Calculations on CaInAlCl4F2 (C2) with LDA yield a unit-cell volume (Z = 2) of 404.7 Å³.
With GGA-PBEsol, we obtain for trigonal Co₃Ni₅Al₄ (P3m1, no. 156) a cell volume V (12 atoms) of 133.8 Å³.
Calculations on hexagonal KZnP (P-6m2, no. 187) with r²SCAN yield a volume of the unit cell (Z = 1) of 72.80 Å³.
With r2SCAN+rVV10, we obtain for monoclinic ReOF₄ (C2/c, no. 15) a unit cell volume (96 atoms) of 1309 Å³.
With GGA-PBEsol, we obtain for Na3Au (Fm-3m) a unit cell volume (16 atoms) of 377.5 Å³.
Calculations on monoclinic Nd₂Ti₂O₇ (P2₁, no. 4) with r2SCAN0 yield a cell volume of 536.8 Å³ and a number of formula units Z of 4.
Calculations on monoclinic Ca₂AlTiO₅ (Cc, no. 9) with r2SCAN+U yield a unit cell volume of 446.4 Å³, a number of atoms in the cell of 36 and a volume per atom of 12.40 Å³.
With mBEEF, we obtain for trigonal Mn₂Al₂Si (P-3m1, no. 164) a unit cell volume of 71.10 Å³, a number of atoms in the cell of 5 and a volume per atom of 14.22 Å³.
Calculations on hexagonal SrAg₂Al₃ (P6/mmm, no. 191) with BEEF-vdW yield a unit cell volume (6 atoms) of 125.0 Å³.
With revPBE, we obtain for orthorhombic IrNiRuSi₆ (Imm2, no. 44) a cell volume V of 269.4 Å³ and a number of formula units Z of 2.
With MACE-MPA-0 (machine-learned potential), we obtain for orthorhombic AuBiOS (Cmme, no. 67) a unit cell volume of 299.3 Å³, a number of atoms in the cell of 16 and a volume per atom of 18.71 Å³.
With r2SCAN+rVV10, we obtain for orthorhombic Ho₃AlS₆ (Cmc2₁, no. 36) a cell volume V of 886.4 Å³ and a number of formula units Z of 4.
With r²SCAN, we obtain for epsilon-W₂C a unit cell volume (9 atoms) of 112.2 Å³ and a volume per atom of 12.47 Å³.
With r2SCANh, we obtain for triclinic GaAl₄Cr₂V₅O₁₈ (P-1, no. 2) a unit-cell volume (60 atoms) of 564.0 Å³.
With HSE, we obtain for triclinic RbPCl₃F (P1, no. 1) a volume of the conventional unit cell of 192.3 Å³, a number of formula units Z of 1 and a volume per atom of 32.05 Å³.
With PBEsol+D3(BJ), we obtain for tetragonal CsAuBr₂I (I4/mmm, no. 139) a cell volume V (20 atoms) of 660.4 Å³.